Simulation summary

Compound	Space group	experiment	Theory	r2SCAN E_g w/ SOC [eV]
C16H8F4N2S2	P21/c	-	r²SCAN with spin–orbit coupling	3.08
SrPd2P3	P21/c	-	r²SCAN with spin–orbit coupling	0.30
Li2ZnW2O8	P-1	-	r²SCAN with spin–orbit coupling	3.67
o'-P2O5	Pnma	P2O5 (amorphous): optical gap = 8.6 eV (UV absorption edge)	r²SCAN with spin–orbit coupling	6.22
calcium hafnate (CaHfO₃)	Cmcm	-	r²SCAN with spin–orbit coupling	4.52
SrGaSiH	P3m1	-	r²SCAN with spin–orbit coupling	0.70
Cs₂CeS₂Cl₂	I4/mmm	-	r²SCAN with spin–orbit coupling	0.51
ZnGa2TeO6	C2/c	-	r²SCAN with spin–orbit coupling	3.29
Ca₄Hf₄O₁₁	Pm	-	r²SCAN with spin–orbit coupling	0.93
RbTaB₂O₆	Pmn2₁	-	r²SCAN with spin–orbit coupling	4.07
Ba₆Y₂W₃O₁₈	R-3m	-	r²SCAN with spin–orbit coupling	3.10
Sr3In(BO3)3	R-3	-	r²SCAN with spin–orbit coupling	4.51